## Co₂AgNi (P4/mmm)
PBEsol+SOC results
magnetic moment per atom: 1.0 Bohr magnetons per atom

## AcS₂ (P2₁/c)
r²SCAN results
magnetic moment per atom: 0.0 Bohr magnetons per atom

## LaAu11Al (C2/m)
r²SCAN results
magnetic moment per atom: 0.0 Bohr magnetons per atom

## CrWSb₄ (I422)
DFT-LDA results
magnetic moment per atom: 0.4 Bohr magnetons per atom

## Mg₂ZrAu (P3̄m1)
r²SCAN results
remark: the magnetic order is undecided
magnetic moment per atom: 0.0 Bohr magnetons per atom

## CrPTe₃ (C2/m), +2% (001) biaxial strain
rev-vdW-DF2 results
magnetic moment per atom: 0.5 Bohr magnetons per atom

## CuGaSi2 (P-3m1)
r²SCAN results
magnetic moment per atom: 0.0 Bohr magnetons per atom

## Ti7Nb3 (Immm)
r²SCAN results
magnetic moment per atom: 0.1 Bohr magnetons per atom

## K₂IrBr₂Cl₄ (I4/mmm)
r2SCAN+rVV10 results
magnetic moment per atom: 0.1 Bohr magnetons per atom

## Sr4Al3Ge (Pmm2)
r²SCAN results
magnetic moment per atom: 0.1 Bohr magnetons per atom

## LaCeCu₂Ge₂ (P3̄m1)
r²SCAN results
magnetic moment per atom: 0.2 Bohr magnetons per atom

## GdHgGa (P6₃/mmc)
vdW-DF2 results
magnetic moment per atom: 2.5 Bohr magnetons per atom

## Mn₂Ir₃Al₂ (I4/mmm)
r²SCAN results
magnetic moment per atom: 0.0 Bohr magnetons per atom

## CdAl₂ (P3̄m1)
r²SCAN results
magnetic moment per atom: 0.0 Bohr magnetons per atom

## SrLa₂TeO₇ (Cmcm)
HSE results
magnetic moment per atom: 0.0 Bohr magnetons per atom

## KTl₃V₂Sb₂O₁₂ (Pm)
r2SCAN+rVV10 results
magnetic moment per atom: 0.0 Bohr magnetons per atom

## CuBe2GaTe4 (I-4)
r2SCAN+rVV10 results
magnetic moment per atom: 0.0 Bohr magnetons per atom

## CsCl-type LuRh
r²SCAN results
magnetic moment per atom: 0.0 Bohr magnetons per atom

## Al₂SnO₄F₂ (Pnma)
HSE results
magnetic moment per atom: 0.0 Bohr magnetons per atom

## Gd₃BiO₃ (C2/m)
r²SCAN results
magnetic moment per atom: 0.0 Bohr magnetons per atom

## NaVSi₂O₆ (C2/c)
PBE+D3 results
remark: in its own antiferromagnetic order
magnetic moment per atom: 0.0 Bohr magnetons per atom

## FeV₂S₄ (C2/m)
r²SCAN results
magnetic moment per atom: 0.0 Bohr magnetons per atom

## PdTcO5 (P1)
r2SCAN+rVV10 results
magnetic moment per atom: 0.0 Bohr magnetons per atom

## (010)-oriented Ca₂Mn₂P₂N surface (C2/m), 7.4 Å thin film
GGA-PBEsol results
magnetic moment per atom: 0.2 Bohr magnetons per atom

## TiCo₄Au (F4̄3m)
r²SCAN results
magnetic moment per atom: 1.0 Bohr magnetons per atom

## VMnSe5 (P21/m)
r2SCAN+rVV10 results
magnetic moment per atom: 0.6 Bohr magnetons per atom

## Cu₃As (Pm3̄m)
r²SCAN results
magnetic moment per atom: 0.0 Bohr magnetons per atom

## Mn₁₂Ge₅ (R32)
BEEF-vdW results
remark: doubtful
magnetic moment per atom: 1.0 Bohr magnetons per atom

## WCo₇ (Fm3̄m)
optB88-vdW results
magnetic moment per atom: 0.9 Bohr magnetons per atom

## Sr2MnSnO6 (I4/m), +2.4% biaxial strain in the (001) plane
GGA-PBEsol results
magnetic moment per atom: 0.3 Bohr magnetons per atom

## Fe₂Ni₉As (P4/mmm), at p = 5 GPa
DFT-LDA results
magnetic moment per atom: 0.8 Bohr magnetons per atom

## corundum-type V₂O₃ (R3̄c), at p = 3 GPa
r²SCAN results
magnetic moment per atom: 0.8 Bohr magnetons per atom